Sr$_6$YSc(BO$_3$)$_6$ (R$\bar{3}$, no. 148), holes; r2SCAN with spin–orbit coupling (remark: The holes are so heavy that they may hop rather than move in bands, which the calculation assumes); thermoelectric power at 900 K and a carrier density of 1e+18 cm⁻³: 841 μV/K; thermoelectric power at 900 K and a carrier density of 1e+19 cm⁻³: 643 μV/K; thermoelectric power at 900 K and a carrier density of 1e+20 cm⁻³: 444 μV/K; thermoelectric power at 900 K and a carrier density of 1e+21 cm⁻³: 245 μV/K
Lu2S3 (R-3c), at 600 K; DFT (r2SCAN); phononic part of the thermal conductivity for heat flow along the crystallographic a axis: 2.8 W/(m·K); lattice contribution to the b-axis thermal conductivity: 2.8 W/(m·K); κ$_L$ along c: 3.6 W/(m·K)
C$_3$H$_6$S$_4$ (P2$_1$/c, no. 14); r2SCAN+rVV10; ⟨q$_{Bader}$⟩(C): -0.22 e; ⟨q$_{Bader}$⟩(H): 0.10 e; ⟨q$_{Bader}$⟩(S): 0.01 e
BaCa2AgF8 (P-1); DFT (r2SCAN); G-modulus: 25.7 GPa; elastic modulus (E): 67.4 GPa; negative ratio of transverse to axial strain: 0.31; calculated density: 4.34 g/cm^3; bulk modulus (K): 58.4 GPa; universal anisotropy: 0.59
ZrNi$_2$Ga$_5$ (I4/mmm, no. 139); DFT (r2SCAN); bulk modulus: 126 GPa
NiIr$_3$ (P4/mmm, no. 123); DFT (r2SCAN); principal EFG component V$_{zz}$ at the Ni site: 2.91 ×10²¹ V/m²; asymmetry parameter of the electric field gradient at Ni: 0.00; size of the Ni NMR quadrupolar coupling C$_Q$: 11.4 MHz; highest-frequency Ni NQR line: 5.69 MHz
Fr$_2$NaYbCl$_6$ (Fm$\bar{3}$m, no. 225); r2SCAN+rVV10; Yb–Cl nearest-neighbor distance: 2.59 Å; Na–Cl nearest-neighbor distance: 2.73 Å; Fr–Cl nearest-neighbor distance: 3.76 Å
Zn$_3$Al$_2$SeS$_5$ (R3, no. 146); hybrid DFT (HSE06); computed energy gap: 3.45 eV
MgCN$_2$ (R$\bar{3}$m, no. 166), $\mathrm{Va_{Mg}}$, in the growth regime where the defect forms most readily; r2SCAN with HSE06 band edges (remark: further charges may be stable); E$_{form}$ at the VBM (q = -1): 6.69 eV; E$_{form}$ at the VBM (q = -2): 8.37 eV
rutile TiO2 (P42/mnm), interstitial C; hybrid DFT (HSE06); 0–0 transition energy for hole capture starting from charge state +3: 2.96 eV; relaxation energy for hole capture in charge state +3: 1.02 eV; ⟨ħω⟩ (h⁺ capture, initial q = +3): 86 meV; lower limit of the Huang-Rhys parameter for hole capture at q = +3: 11.9; classical barrier ΔE$_b$ for non-radiative hole capture in the +3 charge state: 0.92 eV; E$_{em}$ (radiative h⁺ capture, initial charge +3): 1.93 eV
Na$_6$MgS$_4$ (P6$_3$mc, no. 186), vanadium incorporated on the Mg sublattice; r2SCAN with HSE06 band edges; 0–0 transition energy for hole capture starting from charge state 0: 2.69 eV; relaxation energy for hole capture in charge state 0: 0.73 eV; ⟨ħω⟩ (h⁺ capture, initial q = 0): 37 meV; lower limit of the Huang-Rhys parameter for hole capture at q = 0: 19.8; classical barrier ΔE$_b$ for non-radiative hole capture in the 0 charge state: 1.32 eV; E$_{em}$ (radiative h⁺ capture, initial charge 0): 1.96 eV
MgZn4O5 (R-3m); SevenNet-0 (machine-learned potential); atomic volume: 10.1 Å³/atom